{"compound": "(01-12)-oriented La3ScO6 surface", "space_group": "R-3", "system": "terminated by O (out of LaO2) over LaO (out of LaO2) and La", "method": "r2SCAN", "outward relaxation of surface O atoms relative to the slab center [Å]": -0.13}
{"compound": "(10-10)-oriented Mo15S19 surface", "space_group": "P6_3/m", "system": "terminated by S (out of MoS) over 2 S, 2 Mo (out of 3 Mo), Mo (out of 3 Mo), 2 S, Mo (out of MoS) and 2 S", "method": "r2SCAN", "outward relaxation of surface S atoms relative to the slab center [Å]": -0.02}
{"compound": "(001)-oriented Zr3C2O surface", "space_group": "C2/m", "system": "terminated by half a plane of CO2 over 3 Zr", "method": "r2SCAN", "outward relaxation of surface O atoms relative to the slab center [Å]": -0.32, "outward relaxation of surface C atoms relative to the slab center [Å]": -0.28}
{"compound": "(100)-oriented YPt2 surface", "space_group": "Fd-3m", "system": "terminated by half a plane of Y over 2 Pt", "method": "r2SCAN", "outward relaxation of surface Y atoms relative to the slab center [Å]": -0.24}
{"compound": "(10-10)-oriented CrNb4S8 surface", "space_group": "P6_3/mmc", "system": "terminated by half a plane of Nb over 2 S, 2 S, CrNb2, 2 S, 2 S, 2 Nb and 2 S", "method": "r2SCAN", "outward relaxation of surface Nb atoms relative to the slab center [Å]": -0.26}
{"compound": "ZrPd", "space_group": "Cmcm", "system": "(001) surface, ending in ZrPd over ZrPd", "method": "r2SCAN", "outward relaxation of surface Zr atoms relative to the slab center [Å]": -0.12, "outward relaxation of surface Pd atoms relative to the slab center [Å]": -0.07}
{"compound": "(101)-oriented UPdGe surface", "space_group": "Pnma", "system": "terminated by U2PdGe over PdGe", "method": "r2SCAN", "outward relaxation of surface U atoms relative to the slab center [Å]": -0.05, "outward relaxation of surface Pd atoms relative to the slab center [Å]": -0.32, "outward relaxation of surface Ge atoms relative to the slab center [Å]": -0.07}
{"compound": "TiNiGe", "space_group": "Pnma", "system": "(001) surface, ending in Ni over Ge", "method": "r2SCAN", "outward relaxation of surface Ni atoms relative to the slab center [Å]": -0.21}
{"compound": "MgSnP2", "space_group": "I-42d", "system": "(110) surface, ending in MgSnP2 over MgSnP2", "method": "r2SCAN", "outward relaxation of surface Mg atoms relative to the slab center [Å]": -0.36, "outward relaxation of surface Sn atoms relative to the slab center [Å]": -0.43}
{"compound": "(010)-oriented CrB-type yttrium monosilicide surface", "space_group": "Cmcm", "system": "terminated by Y over Si", "method": "r2SCAN", "outward relaxation of surface Y atoms relative to the slab center [Å]": -0.09}
{"compound": "(101)-oriented Au4Ga3 surface", "space_group": "I4/mmm", "system": "terminated by half a plane of Ga over Au", "method": "r2SCAN", "outward relaxation of surface Ga atoms relative to the slab center [Å]": -0.81}
{"compound": "(100)-oriented CaMnSn surface", "space_group": "P4/nmm", "system": "terminated by CaMnSn over CaMnSn", "method": "r2SCAN", "outward relaxation of surface Ca atoms relative to the slab center [Å]": -0.07, "outward relaxation of surface Mn atoms relative to the slab center [Å]": -0.23, "outward relaxation of surface Sn atoms relative to the slab center [Å]": 0.03}
{"compound": "(10-10)-oriented La3MgAlS7 surface", "space_group": "P6_3", "system": "terminated by S over S and La", "method": "r2SCAN", "outward relaxation of surface S atoms relative to the slab center [Å]": -0.13}
{"compound": "(0001)-oriented CaAl2Ge2O8 surface", "space_group": "P-3", "system": "terminated by half a plane of Ca over 3 O", "method": "r2SCAN", "outward relaxation of surface Ca atoms relative to the slab center [Å]": -0.64}
{"compound": "(001)-oriented Y6PtSe2S3 surface", "space_group": "C2/m", "system": "terminated by half a plane of S over Y and Se", "method": "r2SCAN", "outward relaxation of surface S atoms relative to the slab center [Å]": -0.11}
{"compound": "rubidium oxalate (Rb2C2O4)", "space_group": "Pbam", "system": "(111) slab, terminated by O over Rb", "method": "r2SCAN", "outward relaxation of surface O atoms relative to the slab center [Å]": -0.37}
{"compound": "(100)-oriented C9H10CeNO12 surface", "space_group": "P-1", "system": "terminated by H over O (out of HO), H (out of HO) and 2 O", "method": "r²SCAN+rVV10", "outward relaxation of surface H atoms relative to the slab center [Å]": -0.22}
{"compound": "(10-12)-oriented SrLaGa4 surface", "space_group": "P6/mmm", "system": "terminated by Ga over Ga and SrLa", "method": "r2SCAN", "outward relaxation of surface Ga atoms relative to the slab center [Å]": -0.24}
{"compound": "Nd3Si2S8Br", "space_group": "C2/c", "system": "(20-1) surface, ending in S over S, S and S", "method": "r2SCAN", "outward relaxation of surface S atoms relative to the slab center [Å]": -0.04}
{"compound": "(001)-oriented SiTe3 surface", "space_group": "Pnma", "system": "terminated by SiTe3 over SiTe3", "method": "r²SCAN+rVV10", "outward relaxation of surface Si atoms relative to the slab center [Å]": -0.58}
{"compound": "(010)-oriented Er3FeSi3 surface", "space_group": "C2/m", "system": "terminated by Er3FeSi3 over Er3FeSi3", "method": "r2SCAN", "outward relaxation of surface Er atoms relative to the slab center [Å]": -0.03, "outward relaxation of surface Si atoms relative to the slab center [Å]": -0.02, "outward relaxation of surface Fe atoms relative to the slab center [Å]": -0.11}